At the r2SCAN+rVV10 level, Al$_2$GaTlCl$_8$ (P-3m1) shows a ΔE$_{hull}$ of 76 meV atom⁻¹, a cohesive energy per atom of 3.50 eV per atom, a D$_{calc}$ of 2.52 g cm⁻³ and a ΔH$_f$ (incl. SOC) of -1.536 eV per atom.

At the r²SCAN level, GaNbIr$_2$ (P4/mmm) (remark: metallic, and in good metals electrons carry most of the heat) shows a Pugh's ductility index (B/G) of 2.11, a compressional wave velocity of 5.32 km/s, a transverse sound velocity of 2.87 km/s, an average speed of sound of 3.20 km/s, a Debye temperature (Θ$_D$) of 388 K and a minimum lattice thermal conductivity of 1.0 W/(m K).

At the r²SCAN level, Ta3VC2As2 (P3m1) shows a V$_{zz}$(V) of 1.09 ×10²¹ V/m², a V-site field-gradient asymmetry parameter of 0.00, a V quadrupolar coupling magnitude of 1.37 MHz and a maximum vanadium nuclear quadrupole resonance (NQR) frequency of 0.295 MHz.

At the r²SCAN level, LiNp5S8 (P1) shows a conduction-band effective mass at 16° to the b direction of 2.3 m₀, a conduction-band effective mass at 16° from [10−1] of 4.2 m₀ and a m$_n$* at 23° to the bc-plane normal of 6.0 m₀.

According to r²SCAN, K2NiF4-type HfSr$_2$O$_4$ has a number of electrons in occupied 5d states per Hf atom of 1.8, a band center ε_5d − E$_{VBM}$ of occupied Hf states of -2.89 eV, a number of electrons in occupied 2p states per O atom of 5.2 and a band center ε_2p − E$_{VBM}$ of occupied O states of -1.59 eV.

At the rVV10 level, an atomically thin sheet of InGeTe (R-3m) (1L) shows a cleavage energy E$_{cl}$ of 0.35 J/m².

At the r2SCAN+U level, SrMn$_3$O$_{13}$P$_3$ (P2$_1$/m) shows a 44 component of the elastic stiffness tensor in Voigt notation of 41.4 GPa, a 55 component of the elastic stiffness tensor in Voigt notation of 27.7 GPa, a 66 component of the elastic stiffness tensor in Voigt notation of 51.3 GPa, a 15 component of the elastic stiffness tensor in Voigt notation of -6.0 GPa, a 25 component of the elastic stiffness tensor in Voigt notation of -4.1 GPa and a 35 component of the elastic stiffness tensor in Voigt notation of 13.1 GPa.

At the r2SCAN+D4 level, TlRb$_4$F$_5$ (I4) shows a lowest optical phonon frequency at Γ (imaginary shown as negative) of 50.97 cm⁻¹, an average high-frequency dielectric constant of 2.358, a static refractive index n(0) averaged over directions of 1.536 and a birefringence (n$_e$ − n$_o$) of 0.010.

According to PET-OMat-S (machine-learned potential), SrPbSe2 (P4/mmm) has a volume per atom of 30.7 Å^3/atom.

According to r2SCAN shifted to the HSE06 gap, GaAuHf (F-43m) has a linear absorption coefficient (direct transitions, 589 nm) of 29 per μm and a maximum theoretical PV efficiency for a 0.5-micrometer-thick absorber (direct absorption only) of 17.1 %.

According to r2SCAN+U, GaMnF$_5$ (Immm) has a volume per atom of 13.1 Å^3/atom.

At the r²SCAN level, ScPt2Sn (P63/mmc) shows a formation enthalpy of -1.01 eV per atom.

According to r²SCAN, Pt3B (P6322) has a perceptual lightness L* of 80, a CIE 1976 a* coordinate of -1, a yellowness (b*) of 6 and a C* value in CIELAB color space of 6.

Experiment gives USb (Pm-3m) a bulk modulus of 84 GPa (8-coordinate, high-pressure phase). According to r2SCAN+rVV10, USb (Pm-3m) has a bulk modulus K of 87 GPa.

According to r2SCAN with HSE06's shift, ZnO-GeO$_2$-Ga$_2$O$_3$-ZrO$_2$ glass (23.7 mol% GeO$_2$, 8.6 mol% ZrO$_2$ and 7.5 mol% Ga$_2$O$_3$, balance ZnO) (remark: a learned potential made the glass) has a refractive index at 633 nm of 1.926.

According to DD-RSH-CAM, Ga2AlP2As (I-4m2) (-0.75% biaxial strain in the (001) plane) has a calculated energy gap of 2.04 eV.